Calculated properties

Q: What does PBEsol give for ZrTiSb [P4/nmm]?
A: The unit cell volume is 119.5 Å³ and the number of atoms in the cell is 6.

Q: What does r²SCAN give for BaLa$_2$O$_2$ [I4/mmm]?
A: The unit cell volume (Z = 2) is 347.3 Å³.

Task: estimate the r2SCAN+U result for Ca3Fe2Si4O14 [C2/c].
Answer: unit cell volume (Z = 4) 1086 Å³ and volume per atom 11.80 Å³

Task: estimate the OFR2 result for MnAu$_2$ [Immm].
Answer: unit cell volume (6 atoms) 97.08 Å³

Q: What does LDA give for fluorite-type LuH$_2$?
A: The unit cell volume (12 atoms) is 118.4 Å³ and the volume per atom is 9.866 Å³.

Task: estimate the vdW-DF2 result for PbSe$_3$ [P2$_1$/m].
Answer: cell volume V 275.7 Å³ and number of formula units Z 2

Q: What does r²SCAN give for MnAg$_2$Au [Pmm2]?
A: The cell volume V (4 atoms) is 68.08 Å³ and the volume per atom is 17.02 Å³.

Q: What does PBE+D3 give for hexagonal ReB$_2$ [P6$_3$/mmc]?
A: The volume of the unit cell is 53.88 Å³ and the number of atoms in the cell is 6.

Task: estimate the r2SCAN+D3(BJ) result for LaZnGa [P6$_3$/mmc].
Answer: cell volume V (Z = 2) 138.1 Å³

Q: What does r2SCAN-L give for Nb$_3$Mn$_2$Pd [P4/mmm]?
A: The volume of the conventional unit cell (6 atoms) is 90.87 Å³ and the volume per atom is 15.15 Å³.

Task: estimate the HSE12s result for CoRuPd$_2$Si$_2$ [P$\bar{4}$m2] (remark: doubtful).
Answer: unit cell volume (Z = 1) 82.06 Å³ and volume per atom 13.68 Å³

Q: What does r2SCAN, at 300 K with vibrations give for chalcopyrite CdSiP$_2$?
A: The cell volume V (Z = 4) is 342.2 Å³.

Task: estimate the PET-OMat-S (machine-learned potential) result for Ta$_3$W$_6$NbCo$_2$ [Immm].
Answer: cell volume V 383.9 Å³, number of formula units Z 2 and volume per atom 16.00 Å³

Task: estimate the r²SCAN result for MoRhPt [I4mm].
Answer: unit cell volume (Z = 2) 88.46 Å³ and volume per atom 14.74 Å³

Task: estimate the PBEsol result for HfCuZn$_4$ [Cmmm].
Answer: unit cell volume 175.5 Å³ and number of formula units Z 2

Task: estimate the r²SCAN result for Ti$_4$WC$_4$N [R$\bar{3}$m].
Answer: unit-cell volume (hexagonal axes) 300.8 Å³ and number of formula units Z 3